compound	symmetry	case	functional	remark	result
full-Heusler SnPd2Sc	-	-	PBEsol+SOC	-	density of states within about 0.2 eV of the Fermi energy 0.487 states/eV per atom; average band velocity magnitude at EF 4.883 10⁵ m/s
Bi2CaO5	Cmcm	-	r2SCAN	-	Re(ε) at 633 nm 2.3; Im(ε) at 633 nm 0.35
Zr6CO2	P-31m	-	r2SCAN	-	450 nm reflectance 45 %; 550 nm reflectance 44 %; 633 nm reflectance 47 %; 650 nm reflectance 48 %
Nb4O5(100) (P42/nmc) on Rh(110) (Fm-3m)	-	-	r2SCAN+rVV10	-	work of separation per unit area 4.65 J m⁻²; minimum interfacial distance 2.13 angstrom; work function of Nb4O5 minus that of Rh -0.211 eV
Zr3Pt2NiGe3	P3m1	on the lattice of Ti3Pt2NiGe3	PBEsol	-	effective mass of electrons 1.09 m₀
ordered Rb0.5K1.5RuO4	P-3m1	-	r2SCAN shifted to the HSE06 gap	-	computed absorption edge offset above Eg 0.09 eV; direct absorption onset at α = 10 μm⁻¹ 2.83 eV; coefficient of direct absorption for 589 nm light 0.00 per μm; ideal PCE at 0.5 μm absorber thickness (direct transitions only) 6.4 %
Pt(111) (Fm-3m) on Na2PtO2(011) (Immm)	-	-	r2SCAN+rVV10	this method failed a lab check: work of separation	work of separation per unit area 1.14 J m⁻²
BaRbSb	P4/nmm	-	r2SCAN	doubtful	direction-averaged hole mass mh (harmonic mean) 1.230 m₀
ordered In1.5Ga0.5NAs	Amm2	neutral vacancy on the In sublattice (V_In) (site 1 of 2), 32-atom cell, μi = μi(pure element)	LDA	doubtful: it includes the strain energy of another functional's geometry	energy of formation 2.8 eV
dicalcium germanate (Ca2GeO4)	I4/mmm	under an applied pressure of 16 GPa	HSE06	-	computed band gap Eg 6.1 eV
Ni5Si	Cm	-	r2SCAN + spin-orbit coupling	-	μ₀M_spin 0.32 T
Ir8YSr3	R3m	-	r2SCAN	-	modulus of rigidity 58.1 GPa; Young's modulus 157 GPa; Poisson's coefficient ν 0.35; density 14 g/cm3; modulus of hydrostatic compression 171 GPa; universal anisotropy index A^U 0.06
VRuIrGa	F-43m	at 4.5 GPa	PBEsol	-	net magnetic moment μ 0.2 μB/atom
MnPtTiO6	P-31c	-	r2SCAN+U	-	avg. spin mag. moment per Mn (own + induced) 3 μB
MnKCs2Cl6	I4/mmm	-	r2SCAN+U+rVV10	-	formation enthalpy -1.9 eV atom⁻¹
MgAg6Ga	P-1	-	r2SCAN	-	D(EF) 0.33 per eV per atom
PtTiIr2Ca4N4	Fmmm	-	r2SCAN	-	density of states within about 0.4 eV of the Fermi energy 0.350 states/eV per atom
NbLaSi3	P63/mmc	-	PBEsol	-	formation enthalpy -0.7 eV atom⁻¹
Cmc21 Ag5SbS4(010) on Fd-3m C(111)	-	-	r2SCAN+rVV10	-	minimum interfacial distance 1.83 angstrom
Pt(110) (Fm-3m) on CdTe(110) (F-43m)	-	-	r2SCAN+rVV10	-	minimum interfacial distance 2.59 angstrom; interface dipole 0.941 eV
hexagonal lanthanum sesquioxide	-	oxygen divacancy (V_O–V_O)	PBE0	-	E_bind ((V_O–V_O)³⁺ from V_O¹⁺ + V_O²⁺, positive = bound) -0.27 eV; E_bind ((V_O–V_O)²⁺ from V_O¹⁺ + V_O¹⁺, positive = bound) -0.25 eV; E_bind ((V_O–V_O)¹⁺ from V_O⁰ + V_O¹⁺, positive = bound) -0.02 eV; E_bind ((V_O–V_O)⁰ from V_O⁰ + V_O⁰, positive = bound) -0.37 eV
C6HCl6N	Pbcm	-	r2SCAN+rVV10	-	number of 2p electrons per carbon atom in filled states 2.4; mean energy of the filled carbon 2p states measured from the valence band edge -5.68 eV; number of 1s electrons per hydrogen atom in filled states 0.7; mean energy of the filled hydrogen 1s states measured from the valence band edge -6.40 eV; number of 2p electrons per nitrogen atom in filled states 3.6; mean energy of the filled nitrogen 2p states measured from the valence band edge -3.94 eV
Ni2AlFe3	P3m1	-	PET-OMat-S (machine-learned potential)	without LO-TO splitting	highest Γ-point phonon frequency 377 cm⁻¹
monoclinic HfO2	P21/c	Ca on Hf's site next to Ta on Hf's site	HSE06	the host may rearrange around Ca_Hf–Ta_Hf(+1)	(1+/1-) transition level above the valence band 0.97 eV; (1+/1-) transition level below the conduction band 4.71 eV